First-principles data

Task: estimate the r2SCAN meta-GGA result for KBePO4 (Pna21).
Answer: gap slope with pressure 109 meV/GPa, computed gap slope with log volume -6.56 eV, computed least direct gap slope with log volume -6.56 eV and hydrostatic bulk modulus 60.0 GPa

Task: estimate the r2SCAN+rVV10 result for trigonal ScCaKCl6 (P-31c).
Answer: gap slope with pressure -22.8 meV/GPa, computed gap slope with log volume 0.37 eV, computed least direct gap slope with log volume -0.17 eV and hydrostatic bulk modulus 16.4 GPa

Task: estimate the r2SCAN meta-GGA result for rhombohedral NbCuO3 (R-3c).
Answer: gap slope with pressure 3.6 meV/GPa, computed gap slope with log volume -0.82 eV, computed least direct gap slope with log volume -0.99 eV and hydrostatic bulk modulus 227 GPa

Q: What does r2SCAN meta-GGA give for monoclinic K4W2O6S2·3H2O (C2/c)?
A: The gap slope with pressure is -9.2 meV/GPa, the computed gap slope with log volume is 0.21 eV, the computed least direct gap slope with log volume is -0.09 eV and the hydrostatic bulk modulus is 23.1 GPa.